Simulation summary

| Crystal | Symmetry | Method | Remark | Total spin moment [μB per formula unit] |
|---|---|---|---|---|
| KCuZr(CN2)3 | P63 | r2SCANh | - | 0.00 |
| HgCd3O4 | Pm-3m | HSEsol | - | 0.00 |
| Ta4Hg2GaC2 | P63/mmc | r²SCAN | - | 0.00 |
| BaPdP2 | Cmcm | r²SCAN | - | 0.00 |
| UFeGa5 | P4/mmm | r²SCAN | doubtful: the run may have ended in a false, metastable or unconverged electronic or spin state; other calculations of this phase find no net moment | 1.12 |
| MnGa4 | Im-3m | rSCAN | - | 0.00 |
| La5CO4 | Immm | r²SCAN | - | 0.00 |
| Ag2SnSe2S | Cmc21 | HSE06+D3 | - | 0.00 |
| AuZn2 | Cmcm | r²SCAN | - | 0.00 |
| Cs2CrCl4 | I4/mmm | GGA-PBEsol | - | 4.00 |
| Zr2Cr4Ga3C3 | C2/c | r²SCAN | - | 0.00 |
| Ti2Ta2V6GaAl3C6 | P-6m2 | r²SCAN | the magnetic order is undecided | 0.00 |